{"formula": "ordered Ba4GeAs0.5P0.5", "sg": "I4/mmm", "xc": "PBEsol", "ΔHf [eV atom⁻¹]": -0.7}
{"formula": "ordered Mg0.25Zn0.75S0.5Te0.5", "sg": "Amm2", "xc": "r2SCAN", "hole effective mass (harmonic mean over directions) [m_e]": 0.362}
{"formula": "Ba3PtO4", "sg": "I4/mmm", "xc": "HSE06", "computed smallest valence-to-conduction band separation at the same k-point [eV]": 3.07}
{"formula": "Zr3Ir2CuZn2Al", "sg": "Amm2", "case": "193Ir Mössbauer spectroscopy", "xc": "r2SCAN", "Ir Mössbauer shift δ (w.r.t. Ir metal) [mm/s]": 1.93}
{"formula": "P63/mmc TaS2(0001) on Pbcn MgTe2O5(110)", "xc": "r2SCAN+rVV10 with HSE06 band edges", "remark": "this method failed a lab check: a barrier's change between two metals on one substrate", "electron Schottky barrier [eV]": 2.97, "hole Schottky barrier [eV]": 0.301}
{"formula": "Zr3Co", "sg": "Cmcm", "xc": "PBEsol+DMFT at 600 K with a fixed double counting", "minimum of the magnetic-ion character at the VBM and at the CBM (DMFT, 0 if gapless or if the gap is set by a wide band) [%]": 0.00}
{"formula": "Zn10Si9As12P4Te4", "sg": "I-4", "xc": "r2SCANh, of the electrons alone, at long wavelengths", "refraction index": 3.134, "double refraction": 0.013}
{"formula": "film of trigonal La2O3 (01-11) on trigonal Ge2As2Te5 (0001), lattice match 2", "xc": "r2SCAN+rVV10 with HSE06 band edges", "valence band offset ΔEv (positive if lower in Ge2As2Te5) [eV]": -1.65, "conduction band offset ΔEc (positive if lower in Ge2As2Te5) [eV]": 3.18}
{"formula": "Zn2GaTaN4", "sg": "Pmn21", "case": "at 300 K", "xc": "r2SCAN", "phonon thermal conductivity [W/(m·K)]": 40, "isotopically pure lattice thermal conductivity [W/(m·K)]": 42, "polycrystalline lattice thermal conductivity (100 nm grain size) [W/(m·K)]": 14, "lattice thermal diffusivity αL [mm²/s]": 16, "isochoric volumetric heat capacity [MJ/(m³ K)]": 2.52, "heat-capacity-weighted relative anharmonic linewidth (% of phonon frequency)": 0.53}
{"formula": "chromium dinitride (CrN2)", "sg": "P63/mmc", "case": "vanadium atom occupying a chromium lattice site, 1 in 18", "xc": "GAM", "computed widest gap in the density of states around EF [eV]": 0.422, "computed energy gap between occupied and unoccupied states [eV]": 0.000}
{"formula": "LiY2Ti2O5S2", "sg": "Immm", "xc": "r2SCAN", "slope of ω(P) for the highest-energy phonon [cm-1/GPa]": 7.2, "−d ln ω_max/d ln V": 1.69, "smallest Gruneisen parameter of phonon modes at 50 cm-1 and above": -4.8, "bulk modulus [GPa]": 136}
{"formula": "Ag7Zn", "sg": "Fm-3m", "xc": "r2SCAN", "computed electronic band gap [eV]": 0.0}
{"formula": "O1-nickel(IV) oxide", "case": "+3% shear strain between [11-20] and [0001]", "xc": "HSE06+D3", "mean distance to the closest neighbouring atom [angstrom]": 1.846, "minimum first-shell coordination distance d_min of O [angstrom]": 1.846, "maximum first-shell O–neighbour separation r_max [angstrom]": 1.847}
{"formula": "SrGa6", "sg": "P4/mmm", "xc": "r2SCAN", "dNN(Ga–Ga) [angstrom]": 2.45, "first-neighbor distance r(Sr–Ga) [angstrom]": 3.32}
{"formula": "As2Se3", "sg": "P-1", "case": "Ge on As's site, site 2i at 0.06 0.13 0.16, in the growth that favours it most", "xc": "r2SCAN+rVV10 with HSE06 band edges", "remark": "further charges may be stable", "midgap formation energy [eV]": 0.58}
{"formula": "Rb2CuICl3", "sg": "Aea2", "xc": "r2SCAN+rVV10 shifted to the HSE06 gap", "zero-frequency electronic refractive index": 1.86, "high-frequency dielectric constant": 3.46, "refractive index at 589 nm": 2.02, "Δn(λ → ∞)": 0.064, "double refraction for 589 nm light": 0.049, "absorption threshold for vertical transitions at α = 1 μm⁻¹ [eV]": 2.47}
{"formula": "GeSiTe3", "sg": "P21/c", "xc": "HSE06", "computed electronic band gap [eV]": 1.5}
{"formula": "Ti2SbN", "sg": "P63/mmc", "xc": "r2SCAN", "CIELAB lightness L*": 77, "CIELAB a*": 7, "CIE b*": -2, "CIELAB chroma C*": 7}
{"formula": "PdInF5", "sg": "P21", "xc": "r2SCAN", "ρ_calc [g/cm^3]": 5.62, "energy relative to the most stable decomposition products [meV atom⁻¹]": 44, "cohesive energy of the solid [eV atom⁻¹]": 3.72}
{"formula": "Ga2TeS2", "sg": "Cc", "case": "point defect V_Te", "xc": "r2SCAN+rVV10 with HSE06 band edges", "remark": "further charges may be stable", "free-to-bound emission linewidth at room temperature (hole capture in charge state -2) [eV]": 0.32}
{"formula": "ZnMnSnO4", "sg": "P4122", "xc": "r2SCAN, quasi-harmonic to first order", "direction-averaged linear expansion coefficient αL(300 K) computed with the r2SCAN functional [ppm/°C]": 7.0, "average linear thermal expansion coefficient from 300 to 1000 K calculated with r2SCAN [ppm/°C]": 8.4, "thermodynamic Gruneisen parameter γth at room temperature from the r2SCAN meta-GGA": 1.18, "constant-volume thermal pressure coefficient at room temperature from the r2SCAN functional [MPa/K]": 3.21}
{"formula": "Ta3Sb/6H-SiC (0001) stack", "xc": "r2SCAN with HSE06 band edges", "remark": "this method failed its lab check", "electron Schottky barrier [eV]": 0.64, "hole Schottky barrier [eV]": 2.27}
{"formula": "LiHC2O2", "sg": "P-1", "xc": "r2SCAN", "Fröhlich polaron constant α of conduction electrons": 4.15, "electron polaron stabilization energy [meV]": 327, "Fröhlich polaron coupling constant for holes": 5.22, "h⁺ polaron binding energy [meV]": 401, "⟨ħω_LO⟩ [meV]": 73}
{"formula": "Sr3PtCu", "sg": "P21/m", "xc": "r2SCAN", "real relative permittivity (n² − k²) at 633 nm": -2.0, "absorptive part ε2 of the complex permittivity for 633 nm light": 10}
{"formula": "cubic BaFeO3", "sg": "Pm-3m", "xc": "r2SCAN-L", "computed electronic band gap [eV]": 0.0}
{"formula": "FrLa(SeO3)2", "sg": "C2/c", "xc": "r2SCAN", "formation energy relative to the convex hull [meV atom⁻¹]": 2, "ρ_calc [g/cm^3]": 5.37, "ΔEf with SOC [eV atom⁻¹]": -1.886}
{"formula": "FrCrF6", "sg": "C2/m", "xc": "r2SCAN+U", "ΔHf [eV atom⁻¹]": -2.6}
{"formula": "KBaUS4", "sg": "I4mm", "xc": "r2SCAN+rVV10", "net magnetic moment μ [μ_B/atom]": 0.0}
{"formula": "Rb2CaPaTe4", "sg": "P2/m", "xc": "r2SCAN+rVV10", "Rb 4p electron count per atom (filled states)": 6.0, "normalized first moment of the occupied Rb 4p projected density of states about the VBM [eV]": -11.72, "Pa 6d electron count per atom (filled states)": 2.5, "Pa 5f electron count per atom (filled states)": 1.8, "normalized first moment of the occupied Pa 5f projected density of states about the VBM [eV]": -0.69, "Te 5s electron count per atom (filled states)": 1.7}
{"formula": "TbNi(SO4)(OH)3", "sg": "Pnma", "xc": "r2SCAN+U", "elastic stiffness C11 [GPa]": 156, "elastic stiffness C12 [GPa]": 57.5, "elastic stiffness C13 [GPa]": 59.4, "elastic stiffness C22 [GPa]": 124, "elastic stiffness C23 [GPa]": 49.3, "elastic stiffness C33 [GPa]": 139}
{"formula": "CaHfCu2", "sg": "P4/mmm", "xc": "r2SCAN", "average Bader volume per Ca atom [Å³]": 14.8, "average Bader volume per Hf atom [Å³]": 15.5, "average Bader volume per Cu atom [Å³]": 23.2}
{"formula": "Ag3BO3", "sg": "R-3c", "case": "O vacancy, in equilibrium with the phases into which the crystal would decompose", "xc": "r2SCAN with HSE06 band edges", "remark": "further charges may be stable", "midgap formation energy [eV]": 3.21}